Computed values

compound & symmetry & system & functional & remark & magnetic moment [μB per atom] \\
\hline
K$_2$MnI$_5$(100) surface & I4mm & 8.3-Å-thick slab & HISS & - & 0.5 \\
Ag$_2$CuF$_5$ & Pbam & - & r2SCAN & - & 0.2 \\
V$_2$Pd$_2$C & R-3m & - & r2SCAN & - & 0.1 \\
tetragonal spinel ZnV$_2$O$_4$ & - & external pressure of 4 GPa & BEEF-vdW & - & 0.0 \\
CoAgGaSe$_2$S & P1 & - & r2SCAN & not the ground state & 0.5 \\
Fe$_3$B$_7$O$_{13}$I boracite & F-43c & - & r2SCAN+U & - & 0.0 \\
Ti2Rh3Cu & P4/mmm & - & r2SCAN & - & 0.0 \\
AcCuSO$_6$ & P312 & - & PBEsol+SOC & - & 0.2 \\
sodium scandium uranium selenide Na3Sc3USe8 & R-3m & - & r2SCAN+rVV10 & - & 0.0 \\
BaB$_2$S & P4/mmm & - & r2SCAN+rVV10 & - & 0.0 \\
Ti$_3$Nb$_2$Sn & Cmmm & - & r2SCAN & - & 0.0 \\
La$_5$Zn$_2$O$_2$ & Ima2 & - & r2SCAN+rVV10 & - & 0.0 \\
Fr$_2$RbPdF$_6$ & I4/mmm & - & r2SCAN & - & 0.0 \\
NbFeB2 & Pnma & - & r2SCAN & - & 0.0 \\
Mg$_2$IrO$_4$ & C2/m & - & r2SCAN & the magnetic order is undecided & 0.0 \\
CoAg$_4$Cu$_3$ & P3m1 & -0.75% biaxial strain parallel to (10-10) & PBEsol & - & 0.2 \\
NbMnGe & P-62m & - & r2SCAN & - & 0.0 \\
Ni2Co3Pd & P-6m2 & - & PBEsol & - & 1.1 \\
HfTiO$_4$ (hafnium titanate) & P2/c & - & r2SCAN & - & 0.0 \\
Ba3Pt2O7 & Cc & - & r2SCAN & the magnetic order is undecided & 0.1 \\
marcasite iron ditelluride & - & - & BEEF-vdW & - & 0.0 \\
YTiCl$_6$ & Fm-3m & - & LDA & - & 0.1 \\
Y$_3$NbO$_7$ & C222$_1$ & - & HSE06 & - & 0.0 \\
La$_2$Pd$_4$Cu$_3$ & C2/m & - & r2SCAN & - & 0.0 \\